- sulvanite Cu$_{3}$VS$_{4}$, temperature: 300: HSE06 HSE06 lattice thermal conductivity κ$_{lat}$ in the c direction at 300 K from the phonon Boltzmann equation 7.73 W m⁻¹ K⁻¹